DFT results

According to r2SCAN, Ni₄Au₂Ge₇ in C2/m has a hyperbolic bandwidth of 0.00 eV and an average interband ε₂ between 800 and 2500 nm of 46.

According to PET-MAD-S 1.6+D3(BJ) (machine-learned potential), AuAlS2 in I-42d has a ΔH_f of -0.76 eV/atom.

According to r2SCAN+rVV10, Ca2S in R-3m has a PDOS(E_F) of calcium 3d orbitals per eV per atom of Ca of 0.42 and a PDOS(E_F) of sulfur 3p orbitals per eV per atom of S of 0.011.

According to PBEsol+D3(BJ)-ATM, CsRbTe in P4/nmm has a total (electronic + ionic) dielectric constant of 5.7.